Calculated properties

compound; symmetry; functional; reflectance at 58.4 nm by TDDFT [%]; reflectance at 30.4 nm by TDDFT [%]; depth of absorption at 58.4 nm by TDDFT [nm]; depth of absorption at 30.4 nm by TDDFT [nm]
hexagonal intermetallic WRu6Ir; P-6m2; r2SCAN meta-GGA; 34.6; 0.94; 3.8; 16.6